Calculated properties

| compound | space group | system | functional | remark | result |
|---|---|---|---|---|---|
| AlSr2BaO4F | I4/mcm, No. 140 | substitutional sulfur on the fluorine site | hybrid DFT (HSE06) | - | (0/-) CTL above the VBM 0.82 eV; (0/-) CTL below the CBM 5.30 eV |
| Mg2AsN3 | Cmc21, No. 36 | hydrogen interstitial | r²SCAN with HSE06 band edges | - | (+/-) CTL above the VBM 3.14 eV; (+/-) CTL below the CBM 0.96 eV |
| rutile TiO2 | P42/mnm, No. 136 | substitutional boron on the titanium site | r²SCAN with HSE06 band edges | further charges may be stable | (3+/-) CTL above the VBM 0.75 eV; (3+/-) CTL below the CBM 2.63 eV |
| ZnMg4Se5 | R3m, No. 160 | substitutional aluminum on the magnesium site, 3a site at (0, 0, 0.4) | hybrid DFT (HSE06) | - | (+/0) CTL above the VBM 2.99 eV; (+/0) CTL below the CBM 0.05 eV |
| Cu2CaO4 | I41/a, No. 88 | substitutional chlorine on the oxygen site | hybrid DFT (HSE06) | further charges may be stable | (+/0) CTL above the VBM 1.50 eV; (+/0) CTL below the CBM 0.77 eV |
| ScYRb2Te4 | P2/m, No. 10 | rubidium vacancy defect, 1a site at (0, 0, 0) | DD-RSH-CAM | further charges may be stable | (0/-) CTL above the VBM 0.14 eV; (0/-) CTL below the CBM 2.04 eV |
| Be2CdSe3 | Fdd2, No. 43 | substitutional aluminum on the beryllium site, 8a site at (0, 0, 0.5) | hybrid DFT (HSE06) | further charges may be stable | (+/-) CTL above the VBM 2.96 eV; (+/-) CTL below the CBM 0.38 eV |
| AlN | Fm-3m | N vacancy | r²SCAN with HSE06 band edges | - | (3+/2+) CTL above the VBM 0.74 eV; (3+/2+) CTL below the CBM 5.32 eV; (2+/+) CTL above the VBM 1.32 eV; (2+/+) CTL below the CBM 4.73 eV; (+/0) CTL above the VBM 4.80 eV; (+/0) CTL below the CBM 1.25 eV |
| MgSr2Sb2 | Cmc21, No. 36 | substitutional lithium on the magnesium site | DD-RSH-CAM | - | (0/-) CTL above the VBM 0.05 eV; (0/-) CTL below the CBM 1.43 eV |
| BeMgO2 | Pna21, No. 33 | substitutional chlorine on the oxygen site, 4a site at (0.11, 0.15, 0.43) | r²SCAN with HSE06 band edges | - | (+/0) CTL above the VBM 6.43 eV; (+/0) CTL below the CBM 0.12 eV |
| ThNBr | P4/nmm, No. 129 | bromine on the nitrogen site | r²SCAN+rVV10 with HSE06 band edges | further charges may be stable | (2+/+) CTL above the VBM 3.30 eV; (2+/+) CTL below the CBM 0.32 eV |
| o-HfO2 | Pca21, No. 29 | oxygen self-interstitial neighboring substitutional titanium on the hafnium site | hybrid DFT (HSE06) | - | (2+/0) CTL above the VBM 1.04 eV; (2+/0) CTL below the CBM 5.04 eV; (0/2-) CTL above the VBM 2.44 eV; (0/2-) CTL below the CBM 3.65 eV; (2-/3-) CTL above the VBM 4.05 eV; (2-/3-) CTL below the CBM 2.04 eV |
| SnGeO4 | Cmmm, No. 65 | substitutional chlorine on the oxygen site, 4i site at (0, 0.32, 0) | r²SCAN with HSE06 band edges | further charges may be stable | (+/0) CTL above the VBM 2.95 eV; (+/0) CTL below the CBM 0.02 eV |
| BiAg3O3 | I41, No. 80 | bismuth on the silver site, Wyckoff site 8b, x = 0.03, y = 0.59, z = 0.12 | hybrid DFT (HSE06) | further charges may be stable | (2+/0) CTL above the VBM 1.71 eV; (2+/0) CTL below the CBM 0.90 eV; (0/2-) CTL above the VBM 1.79 eV; (0/2-) CTL below the CBM 0.83 eV |
| SnBeAg2S4 | I-4, No. 82 | substitutional cobalt on the tin site | hybrid DFT (HSE06) | - | (0/-) CTL above the VBM 0.37 eV; (0/-) CTL below the CBM 1.71 eV; (-/2-) CTL above the VBM 1.06 eV; (-/2-) CTL below the CBM 1.01 eV |
| non-crystalline TeO2 | - | substitutional zirconium on the tellurium site, mean across sites | DFT (r2SCAN) | the same calculation in HSE06 failed its lab check; a learned potential made the glass | (+/0) CTL above the VBM 0.28 eV; (0/-) CTL above the VBM 2.32 eV |
| Cd4MgS5 | I-4, No. 82 | substitutional lithium on the cadmium site | r²SCAN+rVV10 with HSE06 band edges | - | (+/0) CTL above the VBM 0.40 eV; (+/0) CTL below the CBM 2.18 eV; (0/-) CTL above the VBM 0.49 eV; (0/-) CTL below the CBM 2.10 eV |
| alpha-Al2O3 | R-3c | interstitial H | r²SCAN with HSE06 band edges | - | (+/-) CTL above the VBM 5.51 eV; (+/-) CTL below the CBM 2.59 eV |
| Cd2TeSe | P-4m2, No. 115 | tellurium vacancy defect | DD-RSH-CAM | further charges may be stable | (2+/0) CTL above the VBM 1.14 eV; (2+/0) CTL below the CBM 0.63 eV |
| Al2Se3 | Cc, No. 9 | aluminum vacancy defect, 4a site at (0, 0.08, 0) | r²SCAN+rVV10 with HSE06 band edges | further charges may be stable | (-/2-) CTL above the VBM 1.81 eV; (-/2-) CTL below the CBM 1.16 eV; (2-/3-) CTL above the VBM 2.24 eV; (2-/3-) CTL below the CBM 0.73 eV |
| DyNbO4 | I41/a | Dy vacancy | r²SCAN with HSE06 band edges | further charges may be stable; 4f levels left out | (3+/2+) CTL above the VBM 0.42 eV; (3+/2+) CTL below the CBM 5.04 eV; (2+/+) CTL above the VBM 1.08 eV; (2+/+) CTL below the CBM 4.38 eV; (+/-) CTL above the VBM 1.19 eV; (+/-) CTL below the CBM 4.27 eV |
| 3C-SiC | F-43m, No. 216 | substitutional nitrogen on the carbon site neighboring carbon on the silicon site | DFT (r2SCAN) | - | (+/0) CTL above the VBM 1.32 eV |
| non-crystalline LaAlO3 | - | titanium interstitial, mean across sites | DFT (r2SCAN) | the same calculation in HSE06 failed its lab check; a learned potential made the glass | (4+/3+) CTL above the VBM 2.09 eV; (3+/2+) CTL above the VBM 3.03 eV; (2+/+) CTL above the VBM 3.36 eV; (+/0) CTL above the VBM 3.65 eV; (3+/+) CTL above the VBM 3.20 eV; (2+/0) CTL above the VBM 3.50 eV |
| clinopyroxene MgCaGe2O6 | - | magnesium vacancy defect | DD-RSH-CAM | further charges may be stable | (2+/-) CTL above the VBM 3.11 eV; (2+/-) CTL below the CBM 4.05 eV; (-/2-) CTL above the VBM 3.20 eV; (-/2-) CTL below the CBM 3.95 eV |
| Zr2WO12P2 | Pbcn, No. 60 | tungsten self-interstitial | hybrid DFT (HSE06) | further charges may be stable | (3+/2+) CTL above the VBM 3.32 eV; (3+/2+) CTL below the CBM 1.96 eV; (2+/+) CTL above the VBM 3.94 eV; (2+/+) CTL below the CBM 1.34 eV; (+/0) CTL above the VBM 5.09 eV; (+/0) CTL below the CBM 0.19 eV |
| GaPt2Zr2Sb | I-42d, No. 122 | substitutional nitrogen on the antimony site | r²SCAN with HSE06 band edges | - | (3-/4-) CTL above the VBM 1.35 eV; (3-/4-) CTL below the CBM 0.05 eV |
| CaAl2Si2-type BaMg2As2 | P-3m1 | C on As's site | hybrid DFT (HSE06) | - | (+/0) CTL above the VBM 0.00 eV; (+/0) CTL below the CBM 1.67 eV; (0/-) CTL above the VBM 0.56 eV; (0/-) CTL below the CBM 1.11 eV |
| antiperovskite SnSr3O | Pm-3m, No. 221 | strontium vacancy defect | hybrid DFT (HSE06) | - | (0/-) CTL above the VBM 0.00 eV; (0/-) CTL below the CBM 0.16 eV; (-/2-) CTL above the VBM 0.00 eV; (-/2-) CTL below the CBM 0.16 eV |
| skippenite (Bi2TeSe2) | R-3m | interstitial H | DD-RSH-CAM | further charges may be stable | (+/-) CTL above the VBM 0.98 eV; (+/-) CTL below the CBM 0.10 eV |
| K3BAs2 | C2/c | interstitial As | r²SCAN+rVV10 with HSE06 band edges | further charges may be stable | (0/-) CTL above the VBM 1.43 eV; (0/-) CTL below the CBM 0.68 eV |
| La3ONS2 | C2/m, No. 12 | nitrogen vacancy defect | hybrid DFT (HSE06) | further charges may be stable | (3+/2+) CTL above the VBM 1.40 eV; (3+/2+) CTL below the CBM 1.52 eV; (2+/+) CTL above the VBM 2.37 eV; (2+/+) CTL below the CBM 0.56 eV |
| zircon-type VYO4 | - | oxygen vacancy defect | r²SCAN with HSE06 band edges | further charges may be stable | (2+/+) CTL above the VBM 2.87 eV; (2+/+) CTL below the CBM 1.62 eV; (+/0) CTL above the VBM 3.58 eV; (+/0) CTL below the CBM 0.92 eV |